Simulation summary

formula	space group	functional	result
orthorhombic RbPaVO4	Imma	r2SCAN+U	energy above hull (E_hull) 217 meV/atom; ρ 6.19 g/cm³; formation energy per atom including spin-orbit coupling -2.865 eV/atom
KIn(CO3)2	R-3	r²SCAN	energy above hull (E_hull) 0.0 meV/atom; cohesive energy per atom 5.30 eV/atom; ρ 3.45 g/cm³